Calculated properties

Re4KRbAs4 (space group C2/m); SevenNet-0 (machine-learned potential) (remark: doubtful: it relaxed to a cell whose proportions differ from the given one's by over 8%); cell volume 476.2 Å³; number of formula units Z 2
CaMg3H4N4 (space group P2); HSE06 hybrid DFT; cell volume (Z = 1) 126.3 Å³
ZnMn2Au (space group I-4m2); MACE-MPA-0 (machine-learned potential) (remark: not the ground state); cell volume 119.4 Å³; number of atoms in the cell 8
U10C2S3 (space group P-3m1); r2SCAN meta-GGA; cell volume 270.0 Å³; number of atoms in the cell 15; volume per atom 18.00 Å³